VHTe$_2$ (R3m, #160)
functional: HSE06
computed E$_{gap}$: 1.26 eV

TiHfSr$_2$Se$_6$ (P4mm, #99), at 1.5 gigapascals
functional: r2SCAN
computed E$_{gap}$: 0.00 eV

PrPbO$_2$Cl (P2$_1$/m, #11)
functional: HSE06
remark: 4f levels left out
computed E$_{gap}$: 4.08 eV

RhNdH$_6$ (R$\bar{3}$m, #166)
functional: r2SCAN
remark: 4f levels left out
computed E$_{gap}$: 1.75 eV